DFT results

DFT-r2SCAN run on AgZrSc2 (space group P4/mmm, no. 123) finished: Drude plasma energy ħΩ_p = 3.94 eV, root-mean-square Fermi velocity = 3.59 ×10⁵ m/s, λ × ρ_0 = 11.9 ×10⁻¹⁶ Ω m², smallest intraband plasma frequency = 3.33 eV, largest principal value of ω_p = 4.21 eV, resistivity–mean free path product along the best axis = 10.6 ×10⁻¹⁶ Ω m²
rigid-ion Morse (force field) run on ZnSiO3 (space group Pnma) (remark: without LO-TO splitting) finished: highest phonon wavenumber at q = 0 (without LO–TO splitting) = 938 cm⁻¹